Simulation summary

## half-Heusler MgNiSb
PBEsol results
unit cell volume: 217.4 Å³
number of formula units Z: 4

## rock-salt GaP
PBEsol results
unit cell volume (Z = 4): 131.5 Å³